Computed values

crystal	symmetry	functional	result	experimental value
HfZn2	P-62m	r2SCAN	E_hull 0.0 meV per atom; cohesive energy per atom 3.39 eV/atom; Fermi-level density of states 0.17 per eV per atom; band value of the electronic specific heat coefficient 1.20 mJ/(mol K²); crystal density 10.49 g/cm³; ΔH_f (incl. SOC) -0.292 eV/atom	HfZn2 (cubic Laves, MgCu2 type, Fd-3m): Sommerfeld coefficient = 19.8 mJ/(mol K²) (zero magnetic field, low-temperature heat capacity)
Sr17LaCoTi6Ge2O36	I4mm	r2SCAN, harmonic, at constant volume	molar heat capacity at constant volume at 298 K (harmonic, r²SCAN) 1285 J/(mol K)	-
Ba2TaVO6	I4/mmm	r2SCAN+U	vib. entropy (50 K) 14 J/(mol K); vib. entropy (100 K) 56 J/(mol K); vib. entropy (200 K) 145 J/(mol K); vib. entropy (298 K) 219 J/(mol K); vib. entropy (600 K) 374 J/(mol K); vib. entropy (1000 K) 496 J/(mol K)	-
Mg2CdS3	Fdd2	r2SCAN	vib. entropy (50 K) 19.8 J/(mol K); vib. entropy (100 K) 55.2 J/(mol K); vib. entropy (200 K) 121.8 J/(mol K); vib. entropy (298 K) 172.8 J/(mol K); vib. entropy (600 K) 270.6 J/(mol K); vib. entropy (1000 K) 345.6 J/(mol K)	-
ScGa6	P4/nbm	r2SCAN	E_hull 49 meV per atom; cohesive energy per atom 3.25 eV/atom; Fermi-level density of states 0.18 per eV per atom; band value of the electronic specific heat coefficient 3.01 mJ/(mol K²); crystal density 6.12 g/cm³	-
Sc3Pt2CuIn3	P-62m	r2SCAN	E_hull 0.0 meV per atom; cohesive energy per atom 4.72 eV/atom; Fermi-level density of states 0.38 per eV per atom; band value of the electronic specific heat coefficient 8.19 mJ/(mol K²); crystal density 9.15 g/cm³; ΔH_f (incl. SOC) -0.875 eV/atom	-
Cu2MgSnSe4	I-42m	r2SCAN	vib. entropy (50 K) 45.6 J/(mol K); vib. entropy (100 K) 117.6 J/(mol K); vib. entropy (200 K) 228.0 J/(mol K); vib. entropy (298 K) 301.6 J/(mol K); vib. entropy (600 K) 436.8 J/(mol K); vib. entropy (1000 K) 538.4 J/(mol K)	-
ThSi2-type YSi2	I41/amd	r2SCAN	E_hull 78 meV per atom; cohesive energy per atom 5.05 eV/atom; Fermi-level density of states 0.41 per eV per atom; band value of the electronic specific heat coefficient 2.91 mJ/(mol K²); crystal density 4.19 g/cm³	density = 4.39 g/cm³ (tetragonal, theoretical density)